DFT results

At the r²SCAN level, HfS2 (P21/m) shows an E_above_hull of 80 meV/atom, an E_coh of 5.81 eV atom⁻¹, a crystal density of 6.68 g/cm^3 and a formation enthalpy with spin-orbit coupling of -1.720 eV atom⁻¹. In the lab, HfS2 (hexagonal, P-3m1) shows a density of 6.03 g/cm³ (theoretical density).
According to r2SCAN+rVV10, LiHgI3 (Cmc21) has an E_above_hull of 4 meV/atom, an E_coh of 2.09 eV atom⁻¹, a crystal density of 5.63 g/cm^3 and a formation enthalpy with spin-orbit coupling of -0.735 eV atom⁻¹.
According to r2SCAN+rVV10, CsLi2Cd2Cl7 (No. 139) has an E_above_hull of 16 meV/atom, an E_coh of 3.15 eV atom⁻¹ and a crystal density of 3.62 g/cm^3.
According to r2SCAN+rVV10, C16H13N3O5 (No. 4) has an E_above_hull of 459 meV/atom, an E_coh of 4.97 eV atom⁻¹ and a crystal density of 1.54 g/cm^3.
According to r2SCAN+rVV10, Cs2AgErCl6 (Fm-3m) (remark: 4f levels left out) has an E_above_hull of 0.0 meV/atom and a crystal density of 4.23 g/cm^3.
According to r²SCAN, Li2PaSe3 (Immm) has an E_above_hull of 0.0 meV/atom, an E_coh of 4.41 eV atom⁻¹, a crystal density of 5.72 g/cm^3 and a formation enthalpy with spin-orbit coupling of -1.559 eV atom⁻¹.
According to r²SCAN, Ca3GaP3 (No. 62) has an E_above_hull of 0.0 meV/atom, an E_coh of 3.95 eV atom⁻¹ and a crystal density of 2.95 g/cm^3.
At the r2SCAN+U level, Cs2LiCeF6 (No. 225) shows an E_above_hull of 50 meV/atom and a crystal density of 4.90 g/cm^3.
At the r²SCAN level, Ca2ScSbO6 (P21/m) shows an E_above_hull of 31 meV/atom, an E_coh of 5.71 eV atom⁻¹, a crystal density of 4.66 g/cm^3 and a formation enthalpy with spin-orbit coupling of -2.931 eV atom⁻¹.
According to r²SCAN, LiTlPtF6 (No. 163) has an E_above_hull of 30 meV/atom, an E_coh of 3.70 eV atom⁻¹, a crystal density of 5.90 g/cm^3 and a formation enthalpy with spin-orbit coupling of -2.068 eV atom⁻¹.
At the r2SCAN+rVV10 level, SrZnBr4 (No. 88) shows an E_above_hull of 13 meV/atom, an E_coh of 3.30 eV atom⁻¹ and a crystal density of 4.43 g/cm^3.
According to r²SCAN, Ca2CuO2Cl (No. 166) has an E_above_hull of 2 meV/atom, an E_coh of 4.94 eV atom⁻¹ and a crystal density of 3.24 g/cm^3.
At the r2SCAN+rVV10 level, KLaTeSe (No. 160) shows an E_above_hull of 11 meV/atom, an E_coh of 4.50 eV atom⁻¹, a crystal density of 4.57 g/cm^3 and a formation enthalpy with spin-orbit coupling of -1.907 eV atom⁻¹.
At the r²SCAN level, AuScO3 (Cmmm) shows an E_above_hull of 49 meV/atom, an E_coh of 5.16 eV atom⁻¹, a crystal density of 7.49 g/cm^3 and a formation enthalpy with spin-orbit coupling of -1.984 eV atom⁻¹.
At the r²SCAN level, Li2PdTeO6 (No. 146) shows an E_above_hull of 0.0 meV/atom, an E_coh of 4.00 eV atom⁻¹, a crystal density of 5.28 g/cm^3 and a formation enthalpy with spin-orbit coupling of -1.337 eV atom⁻¹.
According to r2SCAN+U, YbNiO3 (P21/c) has an E_above_hull of 5 meV/atom, a crystal density of 8.97 g/cm^3 and a formation enthalpy with spin-orbit coupling of -2.301 eV atom⁻¹.